potassium calcium neptunium oxide K₃Ca₂NpO₆ (C2/m) by r2SCAN meta-GGA -> conduction-band density-of-states effective mass 7.7 mₑ, effective density of states at the conduction band edge at 300 K 5.3e+20 cm^-3, spacing of the two lowest conduction bands in the spin channel of the CBM 0.01 eV, energy distance to the bottom of the conduction band of opposite spin 0.49 eV, valence-band hole effective mass 30 mₑ, valence-band density-of-states effective mass 12 mₑ
Hg3Se2F2 (I213) by r2SCAN meta-GGA -> electron effective mass 0.28 mₑ
Fe-Co-Ga compound FeCo₆Ga₃ (P2₁/m) by r2SCAN meta-GGA -> ρ_calc 8.87 g/cm3, ΔE vs. competing phases 28 meV atom⁻¹, E_coh 4.30 eV atom⁻¹, electronic DOS g(EF) 0.27 per eV per atom
BeIBr (Ima2) by r2SCAN+rVV10 -> mean atoms-in-molecules (AIM) charge on Be 1.66 e, mean atoms-in-molecules (AIM) charge on I -0.79 e, mean atoms-in-molecules (AIM) charge on Br -0.86 e
iron scandium chloride FeSc₇Cl₁₂ (R-3) by r2SCAN meta-GGA -> formation enthalpy -2.03 eV atom⁻¹
CsGaO₁₀P₂U (P-1) by r2SCAN meta-GGA -> shear modulus of elasticity 14.6 GPa, elastic modulus (E) 37.9 GPa, Poisson coefficient 0.30, ρ_calc 4.23 g/cm3, bulk modulus of elasticity 28.5 GPa, universal anisotropy index (5G_V/GR + KV/KR − 6) 2.9
bismuth platinate pyrochlore by r2SCANh (remark: without LO-TO splitting) -> ω_max(Γ) 682 cm-1
BaO₆TeZr (P-31c) by HSE06 hybrid DFT -> high-frequency dielectric constant 3.23, refraction index 1.80, birefringence 0.174, sub-bandgap reflectance 0.081, electronic polarizability 14.9 Å³ per formula unit
rubidium silver nickel chloride Rb₃Ag₂NiCl₉ (P-3m1) by r2SCAN+U+rVV10 -> magnetization M 0.00 μ_B/atom
BiMg30CoO32 (P4/mmm) by HSE06 hybrid DFT -> theoretical electronic band gap Eg with SOC included 1.99 eV
SiSe2 (I-42d), B on Si's site, in the growth that favours it most by r2SCAN+rVV10 with HSE06 band edges (remark: further charges may be stable) -> midgap formation energy 0.11 eV
largely disordered AuZr gate on a-Al₂O₃, with 7 O/nm² at the interface by r2SCAN with HSE06 band edges (remark: a learned potential made the glass; doubtful) -> hole Schottky barrier 4.485 eV
C10H8N2 (P21/c) by r2SCAN+rVV10 -> avg. Bader vol. (C) 11.4 Å³, avg. Bader vol. (H) 6.6 Å³, avg. Bader vol. (N) 16.9 Å³
sodium yttrium oxide (NaYO₂) (R-3m) by r2SCAN meta-GGA -> formation enthalpy -3.04 eV atom⁻¹
yttrium aluminum nitride YAl₇N₈ (Cm), conduction electrons by r2SCAN + spin-orbit coupling -> maximum PF/τ at 300 K 2.2 ×10¹⁰ W/(m K² s), maximum PF/τ at 600 K 6.2 ×10¹⁰ W/(m K² s), maximum PF/τ at 900 K 11 ×10¹⁰ W/(m K² s)
Sc2TiRh3 (Cmmm) by r2SCAN meta-GGA -> unscreened free-carrier plasma energy ħω_p 4.56 eV, minimum unscreened plasma energy over polarizations 4.02 eV, lowest plasmon frequency 10.96 eV, plasmonic quality factor −ε1/ε2 at 633 nm 0.09, solar energy absorption of an opaque layer 45 %, light transmittance τv of a 10 nm layer 35 %